DFT results

1. lithium iron(III) oxide in R-3m, temperature: 300, grain: 20: Boltzmann equation in PET-OMat, on a structure that the potential relaxed and DFT didn't mean phonon thermal conductivity κph at 300 K and 20 nm grain size from the Boltzmann transport equation with a machine-learned interatomic potential 4.11 W m-1 K-1